Computed values

hexagonal Ni2TaAl in P63/mmc by DFT-r2SCAN => ΔE_hull 0.0 meV per atom, cohesive energy 5.70 eV/atom, total DOS at the Fermi energy 0.48 per eV per atom, band-structure Sommerfeld coefficient γ_band 4.56 mJ/(mol K²), crystallographic density D_x 10.15 g cm⁻³, heat of formation with spin-orbit effects included -0.488 eV/atom [experiment: Ni2TaAl (Heusler, Fm-3m): Sommerfeld coefficient 10.008 mJ/(mol K²)]